{"compound": "1T-PtS₂", "method": "rVV10", "unit cell volume [Å³]": 57.31, "number of atoms in the cell": 3}
{"compound": "MgTiCu₄", "space_group": "F-43m", "method": "r²SCAN", "unit cell volume [Å³]": 324.9, "number of formula units Z": 4, "volume per atom [Å³]": 13.54}
{"compound": "MoWN", "space_group": "Pmmn", "method": "r²SCAN", "cell volume V (Z = 2) [Å³]": 72.08}
{"compound": "Au₂GaAlO₄", "space_group": "Pnnm", "method": "r²SCAN", "cell volume (16 atoms) [Å³]": 185.2}
{"compound": "AgPtSbS₃", "space_group": "P2₁2₁2₁", "method": "r2SCAN+rVV10", "volume of the conventional unit cell [Å³]": 508.1, "number of formula units Z": 4}
{"compound": "Mn₂AuZn", "space_group": "P4/mmm", "method": "LDA", "cell volume V (4 atoms) [Å³]": 54.83, "volume per atom [Å³]": 13.71}
{"compound": "TiPtAl", "space_group": "P6₃/mmc", "method": "PBEsol", "unit-cell volume (Z = 2) [Å³]": 89.97, "volume per atom [Å³]": 14.99}
{"compound": "CaGeAs₂", "space_group": "I-42d", "method": "MACE-MPA-0 (machine-learned potential)", "unit cell volume [Å³]": 419.6, "number of formula units Z": 4}
{"compound": "BiHfSbO₆", "space_group": "P312", "method": "HSE06", "volume of the conventional unit cell [Å³]": 124.4, "number of formula units Z": 1}
{"compound": "AlSb", "space_group": "Cmcm", "method": "PBEsol", "conventional cell volume (24 atoms) [Å³]": 540.9, "volume per atom [Å³]": 22.54}
{"compound": "YScAl2O6", "space_group": "C2/c", "method": "r²SCAN", "volume of the unit cell [Å³]": 467.2, "number of atoms in the cell": 40}
{"compound": "K₂Mn(SO₄)₂·2H₂O", "space_group": "P-1", "method": "r2SCAN+U", "cell volume [Å³]": 450.3, "number of atoms in the cell": 38, "volume per atom [Å³]": 11.85}
{"compound": "Ru₄PtNi", "space_group": "Pm", "method": "MACE-MPA-0 (machine-learned potential)", "cell volume V [Å³]": 163.9, "number of formula units Z": 2}
{"compound": "AlBN₂", "space_group": "P-4m2", "method": "optB88-vdW", "unit cell volume [Å³]": 32.65, "number of formula units Z": 1}
{"compound": "RhAs₂", "space_group": "P2₁/c", "method": "LDA", "cell volume (12 atoms) [Å³]": 202.8, "volume per atom [Å³]": 16.90}
{"compound": "hexagonal RhB", "method": "r²SCAN", "volume of the conventional unit cell [Å³]": 40.40, "number of atoms in the cell": 4, "volume per atom [Å³]": 10.10}
{"compound": "HfCrAs", "space_group": "P-62m", "method": "MACE-MPA-0 (machine-learned potential)", "remark": "doubtful: it relaxed to a cell whose proportions differ from the given one's by over 8%", "cell volume (9 atoms) [Å³]": 141.8}
{"compound": "Mg2STe", "space_group": "P3m1", "method": "GAM", "cell volume V [Å³]": 114.9, "number of formula units Z": 1}
{"compound": "MgCdGe₂O₆", "space_group": "R3", "method": "PBE", "conventional cell volume (hexagonal axes) [Å³]": 327.4, "number of formula units Z": 3, "volume per atom [Å³]": 10.91}
{"compound": "NaGaCl₃Br", "space_group": "P1", "method": "PBEsol", "cell volume V (Z = 1) [Å³]": 176.0}
{"compound": "Cs₂SrPbI₆", "space_group": "P4/mmm", "method": "HSEsol", "unit-cell volume (10 atoms) [Å³]": 502.8}
{"compound": "face-centered cubic La", "method": "PET-OMat-S (machine-learned potential)", "conventional cell volume [Å³]": 146.6, "number of atoms in the cell": 4}
{"compound": "3R-MoS2", "space_group": "R3m", "method": "GFN1-xTB (tight binding)", "remark": "doubtful: it relaxed to a cell whose proportions differ from the given one's by over 8%", "cell volume V (hexagonal axes, 9 atoms) [Å³]": 160.1}
{"compound": "Sc₈CoPd₂", "space_group": "C2/m", "method": "r²SCAN", "unit cell volume [Å³]": 450.3, "number of atoms in the cell": 22}
{"compound": "W2RhIr", "space_group": "Pmm2", "method": "r²SCAN", "unit cell volume [Å³]": 59.00, "number of atoms in the cell": 4, "volume per atom [Å³]": 14.75}
{"compound": "Rb₃Sb₂Br₉", "space_group": "P-3m1", "method": "LDA", "cell volume [Å³]": 463.0, "number of formula units Z": 1}
{"compound": "TlZrF5", "space_group": "P21/c", "method": "r²SCAN", "unit-cell volume [Å³]": 419.7, "number of atoms in the cell": 28, "volume per atom [Å³]": 14.99}
{"compound": "SrZnSbH", "space_group": "P3m1", "method": "HSE06", "cell volume V [Å³]": 86.04, "number of atoms in the cell": 4}
{"compound": "LiAlMo₄O₈", "space_group": "F-43m", "method": "r2SCAN+U", "cell volume (Z = 4) [Å³]": 644.6}
{"compound": "BaFe4O7", "space_group": "P63/m", "method": "r2SCAN+U", "unit cell volume (Z = 2) [Å³]": 319.4}
{"compound": "TaNb₂Mn", "space_group": "Immm", "method": "PBEsol", "unit cell volume [Å³]": 125.8, "number of atoms in the cell": 8}
{"compound": "Pt3Si", "space_group": "Pm-3m", "method": "r²SCAN", "cell volume [Å³]": 193.4, "number of atoms in the cell": 12}